ilmenite-type NaMgCl₃ by DFT-r2SCAN -> elastic constant C11 55.8 GPa, elastic constant C12 23.8 GPa, elastic constant C13 19.8 GPa, elastic constant C33 46.8 GPa, elastic constant C44 14.5 GPa, elastic constant C14 -0.5 GPa
La4C2Se (space group R-3m) by r²SCAN+rVV10 -> maximum ρλ over the transport axes 68.6 ×10⁻¹⁶ Ω m²
orthorhombic magnesium manganese ruthenium arsenide Mg₂MnRuAs₂ (space group Ibam, orthorhombic) by DFT-r2SCAN -> arsenic 4p occupation number per atom 4.3, EF-referenced center of mass of the occupied As 4p partial DOS -4.27 eV
rhombohedral strontium platinum boride SrPt₁₂B₆ (space group R3̄m, rhombohedral) by DFT-r2SCAN -> average Bader volume of Sr 19.7 Å3, average Bader volume of Pt 18.4 Å3, average Bader volume of B 6.8 Å3